{"formula": "WTaO4", "sg": "P-42_1m", "xc": "PET-OMat-S (machine-learned potential)", "remark": "doubtful: it relaxed to a cell whose proportions differ from the given one's by over 8%", "cell volume V [Å³]": 150.8, "number of formula units Z": 2}